DFT results

cadmium arsenate [#14] by r²SCAN+rVV10 => conventional cell volume (52 atoms) 716.0 Å³
FeCoPt$_2$ [#47] by SevenNet-l3i5 (machine-learned potential) => conventional cell volume 53.37 Å³, number of formula units Z 1
Ag$_2$CuAsSe$_4$ [#82] by DFT (r2SCAN) => conventional cell volume (16 atoms) 389.4 Å³
Sr$_4$Sb$_2$Se [#122] by r²SCAN+rVV10 => conventional cell volume (28 atoms) 938.8 Å³
Zr$_4$PdPt$_3$Ge$_4$ [#6] by MACE-MPA-0 (machine-learned potential) => conventional cell volume (12 atoms) 208.3 Å³
B2 TiRh [#221] by DFT-PBE => conventional cell volume 30.07 Å³, number of formula units Z 1
Fe$_3$Al$_2$Si$_4$ [#63] by HSEsol => conventional cell volume 424.4 Å³, number of formula units Z 4
Sc2CuO3S [P-6m2] by PET-OMat-S (machine-learned potential) => conventional cell volume (7 atoms) 107.8 Å³
NiAuCuAl [#216] by DFT-PBE => conventional cell volume (16 atoms) 219.9 Å³
TaCrN$_2$ [#164] by SevenNet-l3i5 (machine-learned potential) => conventional cell volume 38.75 Å³, number of atoms in the cell 4
gallium(I) tetrachloroaluminate [#52] by DFT (r2SCAN) => conventional cell volume (24 atoms) 665.5 Å³
BaAg$_2$As$_2$ [#139] by PET-OMAD-S (machine-learned potential) => conventional cell volume 226.6 Å³, number of formula units Z 2
lanthanum oxyfluoride [#129] by r²SCAN+rVV10 => conventional cell volume 376.6 Å³, number of atoms in the cell 24
AgPt$_3$Au$_2$ [#5] by DFT (r2SCAN) => conventional cell volume (12 atoms) 195.2 Å³
GeSi3O8 [C2/m] by DFT-PBEsol => conventional cell volume (24 atoms) 197.7 Å³
Y$_2$ScPt$_6$Pd$_3$ [#12] by hybrid DFT (HSE06) => conventional cell volume (24 atoms) 399.9 Å³
BaSrCuO$_2$F$_2$ [#63] by SevenNet-0 (machine-learned potential) => conventional cell volume 453.6 Å³, number of formula units Z 4
MgHf2C [R3m] by PET-MAD-S 1.6 (machine-learned potential) => conventional cell volume (hexagonal axes, 12 atoms) 216.2 Å³
In$_2$YAlN$_4$ [#1] by PET-OMat-S+D3(BJ) (machine-learned potential) => conventional cell volume (16 atoms) 235.5 Å³
Ba6AlSnSb [P-6] by PET-OMat-S (machine-learned potential) => conventional cell volume (Z = 1) 399.7 Å³, volume per atom 44.41 Å³
Mo6SbS8 [R-3] by DFT (r2SCAN) => conventional cell volume (hexagonal axes, 45 atoms) 831.6 Å³
Sc3AgZn3Si2 [P-62m] by DFT-PBEsol => conventional cell volume 148.8 Å³, number of atoms in the cell 9
TiPdSi [#189] by DFT-PBEsol => conventional cell volume 130.5 Å³, number of atoms in the cell 9
CsCl-type TaRu by PET-OMat-S (machine-learned potential) => conventional cell volume (Z = 1) 31.89 Å³, volume per atom 15.94 Å³